BaPbZr2O6 (P4/mmm)
functional: PET-OMAD-S (machine-learned potential)
unit cell volume (10 atoms): 144.1 Å³

NiTeSe (P2₁/c)
functional: r2SCAN
unit cell volume (Z = 4): 252.7 Å³

Rb2InBiBr4Cl2 (P1)
functional: r2SCAN
unit cell volume (10 atoms): 382.9 Å³

CsO₃I (R3m)
functional: LDA
unit cell volume (hexagonal axes, 15 atoms): 261.6 Å³